When cubic NiPtScZr (F-43m, cubic) is calculated with r2SCAN, the unscreened Drude plasma energy is 5.08 eV, the energy of the lowest-lying plasmon is 12.79 eV, the plasmonic figure of merit −ε′/ε″ at 633 nm is 0.22, the solar absorptance α_s (opaque) is 41 %, the VLT (10 nm film) is 42 % and the mean interband ε″ (800–2500 nm) is 25.

We ran r2SCAN on Nb5VSb2 (P-4m2) and found that its reflectance (λ = 450 nm) is 56 %, its reflectance (λ = 550 nm) is 59 %, its reflectance (λ = 633 nm) is 59 % and its reflectance (λ = 650 nm) is 59 %.

When BiHgF5 (C2/c) is calculated with r2SCAN, the E_hull is 75 meV atom⁻¹, the E_coh is 3.13 eV atom⁻¹, the mass per unit volume is 8.11 g/cc and the spin-orbit-corrected formation energy per atom is -2.017 eV atom⁻¹.

When tetragonal Mn3Si5U2 (P4/mnc, tetragonal) is calculated with r2SCAN, the number of electrons in occupied 6d states per U atom is 3.1, the occupied U 6d band center relative to the Fermi level is -3.40 eV, the number of electrons in occupied 5f states per U atom is 3.0, the occupied U 5f band center relative to the Fermi level is -0.70 eV, the number of electrons in occupied 3d states per Mn atom is 5.9 and the occupied Mn 3d band center relative to the Fermi level is -2.27 eV.

We ran LDA on hexagonal C2PSeTi4 (P-6m2, hexagonal) and found that its V/N is 12.3 Å3/atom.

When CaNb2O6(010)/BiAlO3(11-20) is calculated with r²SCAN+rVV10, the shortest distance across the interface is 1.88 Å.

When rhombohedral ordered CaTe0.5S0.5 (R-3m, rhombohedral) is calculated with r²SCAN+rVV10, the V_zz at the Ca nucleus is 0.135 ×10²¹ V/m², the η of the EFG at Ca is 0.00, the abs(C_Q) for Ca is 0.133 MHz, the Ca NQR frequency ν_NQR (highest line) is 0.028 MHz, the V_zz at the Te nucleus is 7.11 ×10²¹ V/m² and the η of the EFG at Te is 0.00.

When triclinic F5IK2 (P-1, triclinic) is calculated with HSE06, the calculated energy gap is 4.52 eV.

When Pm-3m AuZn(110) on Fm-3m SrS(100), fit 2 is calculated with r²SCAN+rVV10 (remark: this method failed a lab check: work of separation), the interfacial work of separation is 0.881 J m-2.

We ran r²SCAN+rVV10 on cubic Er4Sb3 (I-43d, cubic) and found that its abs. cross section per particle volume (small sphere in water, 400–700 nm) is 15 μm²/μm³ and its abs. cross section per particle volume (small sphere in water, 700–1350 nm) is 9.2 μm²/μm³.

When monoclinic BaF8Mn2Zn (P2/m, monoclinic) is calculated with r²SCAN+U, the number of electrons in occupied 5p states per Ba atom is 5.9, the occupied Ba 5p band centre relative to the VBM is -10.69 eV, the number of electrons in occupied 3d states per Zn atom is 10, the occupied Zn 3d band centre relative to the VBM is -4.36 eV, the number of electrons in occupied 3d states per Mn atom is 5.1 and the occupied Mn 3d band centre relative to the VBM is -1.84 eV.

When stannite-type CdCu2SnTe4 is calculated with PBE0, the calculated energy gap is 1.24 eV.

We ran r2SCAN on Au3AgCu2 (P4/mmm) and found that its formation energy from the elements is -0.06 eV atom⁻¹.

When triclinic Hf6NRu (P-1, triclinic) is calculated with r2SCAN, the ħω_p is 2.55 eV, the v_F,rms is 3.23 ×10⁵ m/s, the bulk resistivity × electron mean free path is 26.0 ×10⁻¹⁶ Ω m², the minimum plasma frequency is 2.19 eV, the Drude plasma energy (maximum over directions) is 3.03 eV and the ρλ product along the best axis is 18.4 ×10⁻¹⁶ Ω m².

We ran r2SCAN on tetragonal Al4Ir3Os (P4/mmm, tetragonal) and found that its G is 148 GPa and its E is 371 GPa.

We ran r²SCAN + SOC on SrAg2F8 (I422) and found that its valence-band spin splitting is 0.00 meV and its spin-orbit-induced spin splitting in the conduction band is 0.00 meV.

We ran r²SCAN+rVV10 with HSE06 band edges on a Cs vacancy (VCs) in tetragonal CsNaTe (P4/nmm, tetragonal) (in the growth that favours it most) (remark: further charges may be stable) and found that its energy of formation for net charge 0 with the electron chemical potential at the VBM is 1.07 eV and its energy of formation for net charge -1 with the electron chemical potential at the VBM is 1.62 eV.

We ran r2SCAN on orthorhombic In3La7 (Immm, orthorhombic) and found that its L* (CIELAB colour) is 83, its CIELAB a* is -1, its b* value is 3 and its chroma (C*_ab) is 3.

When rock-salt ScBi (Fm-3m) is calculated with r²SCAN+rVV10, the G is 37.6 GPa, the E is 94.8 GPa, the Poisson coefficient is 0.26, the mass per unit volume is 7.88 g/cc, the bulk modulus (K) is 66.1 GPa and the universal anisotropy index (5G_V/G_R + K_V/K_R − 6) is 1.0.

We ran r2SCAN on tetragonal ordered Mg0.5Cd0.5SiAs2 (I-4, tetragonal) and found that its magnetic moment per atom is 0.00 μ_B/atom.

We ran vdW-DF-cx on AlSiTe3 (P-31m) and found that its V/N is 28.5 Å3/atom.

We ran PET-OMAD-S (machine-learned potential) on tetragonal Ga2MoNb2 (P4/mbm, tetragonal) and found that its min. optical phonon freq. at Γ (imag. as negative) is 79.06 1/cm.

We ran r2SCAN on Mg2Pd2CuZn5 (P4/mbm) and found that its width of the hyperbolic frequency range is 0.00 eV and its mean interband ε″ (800–2500 nm) is 66.

When tetragonal Co3Ga2Mg (P4/mmm, tetragonal) is calculated with r2SCAN, the L* (CIELAB colour) is 77, the CIELAB a* is 0.00, the b* value is 4 and the chroma (C*_ab) is 4.